DFT results

| crystal | symmetry | functional | conventional cell volume [Å³] | number of atoms in the cell |
|---|---|---|---|---|
| Y3Ru2Cu | No. 123 | PET-OMat-S (machine-learned potential) | 121.2 | 6 |